Calculated properties

We ran DFT-HSE06 on In2Ga2PSbN2 (space group Pm) and found that its computed electronic band gap is 0.00 eV. We ran DFT-r2SCAN on Hf2RhCu3 (space group P4mm) and found that its volume per atom is 15.2 Å3/atom. When positive charge carriers (holes) in CaO7S2 (space group P-1) is calculated with r2SCAN + spin-orbit coupling (remark: The holes are so heavy that they may hop rather than move in bands, which the calculation assumes), the absolute Seebeck coefficient S(T = 300 K) at doping level N = 1e+18 cm⁻³ is 750 uV/K, the absolute Seebeck coefficient S(T = 300 K) at doping level N = 1e+19 cm⁻³ is 551 uV/K, the absolute Seebeck coefficient S(T = 300 K) at doping level N = 1e+20 cm⁻³ is 353 uV/K and the absolute Seebeck coefficient S(T = 300 K) at doping level N = 1e+21 cm⁻³ is 151 uV/K. When CoCrNb (space group Amm2) is calculated with DFT-r2SCAN, the volume per atom is 13.3 Å3/atom. When HfZr5 (space group Cmmm) is calculated with DFT-r2SCAN, the interband imaginary permittivity ε″ at 3 eV is 16 and the interband imaginary permittivity ε″ at 5 eV is 7.4. When Y3ONS2 (space group C2/m) is calculated with DFT-r2SCAN, the ΔE_hull is 7 meV per atom, the energy of cohesion is 6.39 eV atom⁻¹ and the ρ_calc is 4.41 g/cc. We ran DFT-r2SCAN on C2GaTi4 (space group Cmcm) and found that its √⟨u²⟩ per Cartesian component for Ti at 0 K is 0.039 Å, its √⟨u²⟩ per Cartesian component for Ga at 0 K is 0.039 Å and its √⟨u²⟩ per Cartesian component for C at 0 K is 0.052 Å. When Fm-3m NaBr(110) on I-42d AgAlSe2(101) is calculated with r2SCAN+rVV10, the work of separation per unit area is 0.479 J/m², the shortest nearest-neighbor distance across the interface is 2.40 Å and the interfacial dipole shift is -1.69 eV. When interstitial oxygen in CrMgO4 (space group Cmcm) is calculated with r2SCAN with HSE06 band edges, the ZPL position for electron capture by a center of charge +1 is 2.58 eV, the relaxation energy for electron capture in charge state +1 is 1.27 eV, the vertical emission energy for radiative electron capture by the +1 state is 1.31 eV and the emission linewidth at room temperature for electron capture by the +1 charge state is 0.72 eV. We ran DFT-r2SCAN on Pt2Sc3Zn9 (space group Immm) and found that its CIE L* is 81, its CIELAB red-green coordinate a* is 0.00, its CIELAB b* is 11 and its chroma C* is 11. When tantalum substituting for molybdenum in 3R-MoSe2 is calculated with DD-RSH-CAM, the transition level ε(0/-1) measured from the VBM is 0.08 eV and the transition level ε(0/-1) measured down from the CBM is 1.29 eV. When InPdSb (space group F-43m) is calculated with DFT-r2SCAN, the bare conduction-electron plasma energy E_p is 5.60 eV, the position of the lowest plasmon resonance is 13.20 eV, the solar absorptivity of the opaque material is 41 %, the T_vis of a 10 nm film is 15 % and the mean imaginary part of the interband dielectric function from 800 to 2500 nm is 18. When Ni2Pt7 (space group P-31m) (at a pressure of 2.5 GPa) is calculated with HSEsol, the computed electronic band gap is 0.00 eV. We ran DD-r2SCANH on 1T-Se2Sn (space group P-3m1) (at a pressure of 2 GPa) and found that its computed electronic band gap is 1.14 eV. Experimentally, Se2Sn (P-3m1) at ambient pressure has a band gap of 1.05 eV (approximate value). We ran r2SCAN+rVV10 on the (01-12) surface of In2(CN2)3 (space group R-3c) and found that its E_vac − E_CBM (semilocal DFT) is 4.12 eV and its surface semilocal ionization energy is 6.76 eV. We ran r2SCAN+U on Br6CsPuRb (space group Cc) and found that its mean Bader charge on cesium atoms is 0.87 e, its mean Bader charge on rubidium atoms is 0.89 e, its mean Bader charge on plutonium atoms is 2.10 e and its mean Bader charge on bromine atoms is -0.64 e. When amorphous Ge2Ta2O9 on GaN is calculated with DFT-r2SCAN (remark: a learned potential made the glass), the density ρ of the insulating film is 5.07 g/cc and the insulator's high-frequency relative permittivity ε_∞ is 3.10. We ran DFT-r2SCAN on CrPd2Pt8 (space group C2/m) and found that its density of states at the Fermi level with spin-orbit coupling is 1.28 per eV per atom. We ran r2SCAN+rVV10 on Pb3Se6Tl2Zr (space group C2/m) and found that its ΔE_hull is 42 meV per atom, its energy of cohesion is 3.84 eV atom⁻¹, its ρ_calc is 7.74 g/cc and its formation energy with SOC is -0.752 eV atom⁻¹. When tetragonal ditantalum silicide (112)/orthorhombic CsCuO(110) is calculated with r2SCAN+rVV10 (remark: this method failed a lab check: work of separation), the work of separation per unit area is 0.74 J/m². When Cl6Cs2MnTl2 (space group C2/m) is calculated with r2SCAN+U+rVV10, the hole effective mass at 3° from [101] is 1.0 m0, the m_h* (∥ b) is 1.2 m0 and the hole effective mass at 15° from [10−1] is 14 m0. We ran DFT-r2SCAN on Co4GaTi (space group F-43m) and found that its minimum Co–Co interatomic distance is 2.35 Å, its nearest-neighbour bond length d(Co–Ga) is 2.76 Å and its nearest-neighbour bond length d(Ti–Co) is 2.76 Å. When Zr3Co2Ga4 (space group P-6) is calculated with DFT-r2SCAN, the net magnetization is 0.00 μB/atom. When KNb13O33 (space group C2/m) is calculated with DFT-r2SCAN, the mean Bader charge on potassium atoms is 0.88 e, the mean Bader charge on niobium atoms is 2.89 e and the mean Bader charge on oxygen atoms is -1.16 e. When LaNiZnN (space group P4/nmm) is calculated with DFT-r2SCAN, the D(E_F) is 0.20 per eV per atom. When CsNaHg2F8 (space group P-1) is calculated with DFT-r2SCAN, the volume per atom is 17.7 Å3/atom. We ran DFT-r2SCAN on As2Si2TiV (space group P4mm) and found that its incompressibility is 146 GPa. We ran r2SCAN+rVV10 on non-crystalline Ge50S30Si11Sb9 (remark: a learned potential made the glass; its conductivities tend to be high) and found that its Cahill–Pohl κ_min at room temperature is 0.50 W/m-K, its Cahill–Pohl κ_min(T → ∞) is 0.52 W/m-K, its v_L is 3.71 km/s and its shear sound velocity is 2.13 km/s. When As2CaZn2 (space group P-3m1) is calculated with DFT-HSE06, the computed electronic band gap is 1.30 eV. When BaB4S7 (space group Pmn21) is calculated with DFT-HSE06, the computed electronic band gap is 3.77 eV. We ran DFT-r2SCAN on HfTi3Mn2 (space group P4/mmm) and found that its formation energy is -0.02 eV atom⁻¹. We ran DFT-r2SCAN on BeGeN2 (space group Pna21) (300 K) and found that its lattice thermal conductivity along the a axis within a single 100 nm grain is 20 W/m-K, its b-axis lattice thermal conductivity of a single 100 nm grain is 20 W/m-K and its κ_L along c in a single 100 nm grain is 21 W/m-K.